Simulation summary

Within r2SCAN, Hf5CaN6 in C2/m, No. 12 is found to have a real relative permittivity (n² − k²) at 633 nm of -10 and an Im(ε) at 633 nm of 2.1.
Sc4BaO6 in Cmcm, No. 63 was studied in r2SCAN, where its minimum plasma frequency over polarization directions equals 1.56 eV, its ωp,mid/ωp,max (principal values) equals 0.72, its solar absorptance of a flat surface equals 59 %, its visible light transmittance of a film 10 nm thick equals 85 %, its localized surface plasmon resonance quality factor −ε1/ε2 at 633 nm equals 0.12 and its 633 nm reflectivity equals 26 %.
The calcium self-interstitial (Ca_i) in two-layer pseudowollastonite (CaSiO3) (at the allowed chemical potentials that minimize its formation energy) was studied in r2SCAN with HSE06 band edges, where its ΔEf(q = +2) with the Fermi energy at the VBM equals -5.95 eV and its ΔEf(q = 0) with the Fermi energy at the VBM equals 5.54 eV.
A dilute Al solute in TiW3 in Fm-3m was studied in r2SCAN (remark: it replaces W), where its solution enthalpy at the solid solubility limit equals 0.60 eV and its volume change equals -0.1 Å³ per solute atom.
C8H20F6N4O6PRh2 in P-1, No. 2 was studied in r2SCAN+rVV10, where its average net Bader charge per F atom equals -0.83 e.
GaAlCo2Ta8 in P422, No. 89 was studied in r2SCAN, where its N(E) within ~0.4 eV of EF equals 0.747 states/eV per atom.
a ScGa3/Ge(111) Schottky junction was studied in r2SCAN, where its interfacial energy γ equals 0.57 J/m².
Zn2Ba in P6/mmm, No. 191 was studied in r2SCAN+SOC, where its N(E) within ~0.4 eV of EF equals 0.788 states/eV per atom.
V2Co3O8 in Cmc2_1, No. 36 was studied in r2SCAN+U, where its specific heat (300 K) equals 0.605 J/(g K).
Within HSE06, BaRhV2O8 in P-3 is found to have a maximum absolute local magnetic moment on Rh (atomic-sphere integration) of 0.57 Bohr magnetons.
ZrUBa3S6 in R-3c, No. 167 was studied in r2SCAN+rVV10, where its electron density-of-states effective mass equals 2.5 m_0, its Nc at 300 K equals 1e+20 per cm³, its energy offset of the next same-spin conduction band equals 0.00 eV, its energy of the opposite-spin conduction band minimum above the CBM equals 0.01 eV, its hole effective mass mp* equals 1.0 m_0 and its hole DOS effective mass equals 3.9 m_0.
Ta7LuO19 in P-6c2, No. 188 was studied in r2SCAN, where its frequency of the strongest IR mode equals 269 cm⁻¹, its integrated intensity of the strongest infrared absorption band equals 6207 km/mol, its total IR intensity equals 45178 km/mol and its max. polar LO freq. equals 991 cm⁻¹.
Within r2SCAN, IrRh3Sc4 in I4/mmm, No. 139 is found to have a Sc 3d contribution to N(EF) in states per eV per Sc atom of 0.17, a Rh 4d contribution to N(EF) in states per eV per Rh atom of 0.26 and an Ir 5d contribution to N(EF) in states per eV per Ir atom of 0.21.
Ti2Nd2O7 in Fd-3m, No. 227 was studied in r2SCAN+U, where its mass per unit volume equals 5.98 g cm⁻³ and its decomposition energy ΔEd (compound minus competing phases) equals 37 meV atom⁻¹. In the lab, Ti2Nd2O7 (P21/m) shows a density of 5850 kg/m³.
Within r2SCAN, NiCoHf4P2 in Pm, No. 6 is found to have an absolute local spin moment on Co including SOC of 0.56 Bohr magnetons.
Sc5SbSe5 in C2/m, No. 12 was studied in the bands' velocities (r2SCAN, with PBEsol's spin-orbit correction), where its ħω_p (r2SCAN, incl. any SOC correction) equals 3.30 eV.
the Al3BN2P2 (11-20) surface in P3m1, No. 156 (4.9-Å-thick slab) was studied in vdW-DF-cx, where its calculated minimum direct band gap equals 1.356 eV.
Within r2SCAN, Mg3RhAg in Cmcm is found to have a width of the hyperbolic region of 0.00 eV and a ⟨ε2^inter⟩ (800–2500 nm) of 32.
Zn2Au2LaMg in C2/m, No. 12 was studied in SevenNet-l3i5 (machine-learned potential), where its formation energy per atom equals -0.6 eV per atom.
Within r2SCAN, Al5Pd6Hf in Immm, No. 71 is found to have an incompressibility of 168 GPa.
Within BEEF-vdW, TaTiAlO6 in P4_2nm, No. 102 is found to have a formation energy per atom of -2.9 eV per atom.
TlNiMo2O8 in P-3m1 was studied in r2SCAN+U, where its main component Vzz of the EFG tensor at Tl equals -21.0 ×10²¹ V/m², its ηQ(Tl) equals 0.18, its main component Vzz of the EFG tensor at Ni equals 0.53 ×10²¹ V/m², its ηQ(Ni) equals 0.06, its magnitude of e²qQ/h at the Ni site equals 2.07 MHz and its Ni NQR frequency ν_NQR (highest line) equals 1.04 MHz.
Within r2SCAN, RuCoP in F-43m, No. 216 is found to have an intraband plasma frequency of 5.02 eV, a root mean square (RMS) electron velocity on the Fermi surface of 3.42 ×10⁵ m/s and a λ × ρ0 of 7.66 ×10⁻¹⁶ Ω m².
Within r2SCAN+rVV10, the PrNaTe2 (210) surface in Fd-3m, No. 227 (top layer Pr0.5Te0.5 (out of PrNaTe2), then NaPr0.5Te1.5 (out of PrNaTe2) and PrNaTe2) is found to have an outward relaxation of surface Te atoms relative to the slab center of 0.10 Å and an outward relaxation of surface Pr atoms relative to the slab center of -0.17 Å.
VCaBaF6 in P-31c, No. 163 was studied in r2SCAN+U (remark: without LO-TO splitting), where its ω_max(Γ) equals 481 cm⁻¹.
O on F's site in LiSbF6 in R-3 was studied in r2SCAN with HSE06 band edges, where its transition level ε(+/0) measured from the VBM equals 1.99 eV, its transition level ε(+/0) measured down from the CBM equals 5.78 eV, its transition level ε(0/-) measured from the VBM equals 5.09 eV and its transition level ε(0/-) measured down from the CBM equals 2.67 eV.
Within HSE06, LiBa2AlC4N8 in P2_12_12_1, No. 19 is found to have a calculated smallest valence-to-conduction band separation at the same k-point of 5.57 eV and a calculated Eg^SOC of 5.44 eV.
AlMg22La6 in Fm-3m, No. 225 was studied in r2SCAN, where its maximum phonon frequency equals 303 cm⁻¹, its phonon band center equals 162 cm⁻¹, its first-moment Debye temperature equals 311 K, its largest gap in the vibrational density of states (VDOS) equals 18 cm⁻¹, its zero-point energy correction equals 30.1 meV atom⁻¹ and its constant-volume specific heat (Cv, 298 K) equals 0.489 J/(g K).
Fe3AlSi2 in P-3m1 was studied in r2SCAN, where its calculated band-gap energy equals 0.0 eV.
the Ru2CeB2 (010) surface in Fddd, No. 70 (top layer B, then CeRu2) was studied in r2SCAN, where its mean of the two principal surface stresses (tension positive) equals 2.2 N/m.
Within r2SCAN+rVV10 with HSE06 band edges, As on Se's site in rock-salt PbSe in Fm-3m (in the growth that favours it most) is found to have a ΔEf(q = 0) with the Fermi energy at the VBM of 0.52 eV and a ΔEf(q = -1) with the Fermi energy at the VBM of 0.52 eV.
NiPbF6 in R-3, No. 148 was studied in r2SCAN+U, where its G equals 26 GPa and its modulus of elasticity in tension equals 62 GPa.